Computed values

The (110) surface of rubidium silver molybdenum sulfide (RbAgMoS$_{4}$) in I-4, tetragonal was studied in r2SCAN+rVV10, where its E$_{surf}$ equals 0.28 J m⁻².
potassium mercury beryllium fluoride (KHgBe$_{2}$F$_{8}$) in C2/m, monoclinic was studied in r2SCAN shifted to the HSE06 gap, where its calculated onset–gap separation (E$_{onset}$ − E$_{gap}$) equals 0.04 eV, its direct absorption onset at α = 10 μm⁻¹ equals 1.42 eV and its η$_{max}$ of an ideal 0.5 μm thick solar cell (direct transitions only) equals 28.8 %.
KZn4(BO3)3 in P2/c was studied in r2SCAN+D4, where its cell length a equals 6.845 Å, its lattice constant b equals 4.981 Å, its cell parameter along the c axis equals 12.406 Å and its lattice angle β equals 92.16 degrees.
Electrons in chalcopyrite CuGaS2 in I-42d was studied in r2SCAN + spin-orbit coupling, where its maximum S²σ/τ at 300 K equals 1.6 ×10¹⁰ W/(m K² s), its maximum S²σ/τ at 600 K equals 4.5 ×10¹⁰ W/(m K² s) and its maximum S²σ/τ at 900 K equals 8.5 ×10¹⁰ W/(m K² s).